DFT results

Mg3In (#166)
functional: r2SCAN
real part of the dielectric function at 633 nm: -30
imaginary part of the relative permittivity at 633 nm: 23

MgRh2Al2 (#127)
functional: r2SCAN
real part of the dielectric function at 633 nm: -7.3
imaginary part of the relative permittivity at 633 nm: 13

Ta4NbRu (#65)
functional: r2SCAN
real part of the dielectric function at 633 nm: 2.1
imaginary part of the relative permittivity at 633 nm: 32

NiPt3 (#25)
functional: r2SCAN
real part of the dielectric function at 633 nm: -17
imaginary part of the relative permittivity at 633 nm: 21

Pt5Cu6Au (#65)
functional: r2SCAN
real part of the dielectric function at 633 nm: -9.9
imaginary part of the relative permittivity at 633 nm: 17

SrNi3Zn6 (#160)
functional: r2SCAN
real part of the dielectric function at 633 nm: -5.8
imaginary part of the relative permittivity at 633 nm: 18

La2Pt3CuSi4 (P-4m2)
functional: r2SCAN
real part of the dielectric function at 633 nm: 1.4
imaginary part of the relative permittivity at 633 nm: 12

Ta2Nb5Ga (#139)
functional: r2SCAN
real part of the dielectric function at 633 nm: -12
imaginary part of the relative permittivity at 633 nm: 24

Mg4In3 (#71)
functional: r2SCAN
real part of the dielectric function at 633 nm: -35
imaginary part of the relative permittivity at 633 nm: 28

Pd2GaAl4 (#166)
functional: r2SCAN
real part of the dielectric function at 633 nm: -12
imaginary part of the relative permittivity at 633 nm: 10

La2RhGe2 (#12)
functional: r2SCAN
real part of the dielectric function at 633 nm: 2.6
imaginary part of the relative permittivity at 633 nm: 16

ScMgZn11 (#12)
functional: r2SCAN
real part of the dielectric function at 633 nm: -4.1
imaginary part of the relative permittivity at 633 nm: 42

CaNi5In7 (#44)
functional: r2SCAN
real part of the dielectric function at 633 nm: 1.1
imaginary part of the relative permittivity at 633 nm: 16

Ca3Pd2Zn2As4 (#164)
functional: r2SCAN
real part of the dielectric function at 633 nm: 12
imaginary part of the relative permittivity at 633 nm: 5.8

Ni3PtGe4 (#6)
functional: r2SCAN
real part of the dielectric function at 633 nm: 2.6
imaginary part of the relative permittivity at 633 nm: 23

CaYAg6 (#200)
functional: r2SCAN
real part of the dielectric function at 633 nm: -5.0
imaginary part of the relative permittivity at 633 nm: 29

BaRh3B2 (#191)
functional: r2SCAN
real part of the dielectric function at 633 nm: -0.59
imaginary part of the relative permittivity at 633 nm: 18

Sc5SiO5 (#12)
functional: r2SCAN
real part of the dielectric function at 633 nm: 6.0
imaginary part of the relative permittivity at 633 nm: 3.7

Sr2Ag3Sn2 (#12)
functional: r2SCAN
real part of the dielectric function at 633 nm: -4.1
imaginary part of the relative permittivity at 633 nm: 18

Zr5Co2Ir (#140)
functional: r2SCAN
real part of the dielectric function at 633 nm: -3.0
imaginary part of the relative permittivity at 633 nm: 26

Hf2TiPt9 (P4/mmm)
functional: r2SCAN
real part of the dielectric function at 633 nm: 22
imaginary part of the relative permittivity at 633 nm: 39

BaAu5In2 (#71)
functional: r2SCAN
real part of the dielectric function at 633 nm: -9.2
imaginary part of the relative permittivity at 633 nm: 21

Sn2TeSe (#160)
functional: r²SCAN+rVV10
real part of the dielectric function at 633 nm: 26
imaginary part of the relative permittivity at 633 nm: 16

AgTeSe (#160)
functional: r²SCAN+rVV10
real part of the dielectric function at 633 nm: 1.7
imaginary part of the relative permittivity at 633 nm: 7.4

Y3Mg4Ag (P4/mmm)
functional: r2SCAN
real part of the dielectric function at 633 nm: -9.0
imaginary part of the relative permittivity at 633 nm: 17

Ba2NpRuO6 (#225)
functional: r²SCAN+U
real part of the dielectric function at 633 nm: 2.7
imaginary part of the relative permittivity at 633 nm: 0.32

Ca2La2Pt3 (#166)
functional: r2SCAN
real part of the dielectric function at 633 nm: -1.0
imaginary part of the relative permittivity at 633 nm: 8.0

ZrRhGe2 (#55)
functional: r2SCAN
real part of the dielectric function at 633 nm: 7.6
imaginary part of the relative permittivity at 633 nm: 19

VCoIrZn (#216)
functional: r2SCAN
real part of the dielectric function at 633 nm: 26
imaginary part of the relative permittivity at 633 nm: 40

Mg8Pd2Cu (#12)
functional: r2SCAN
real part of the dielectric function at 633 nm: -20
imaginary part of the relative permittivity at 633 nm: 13

D022-ScAl3 (I4/mmm)
functional: r2SCAN
real part of the dielectric function at 633 nm: 8.1
imaginary part of the relative permittivity at 633 nm: 14

Sn2SbSe6 (#12)
functional: r²SCAN+rVV10
real part of the dielectric function at 633 nm: 9.5
imaginary part of the relative permittivity at 633 nm: 2.9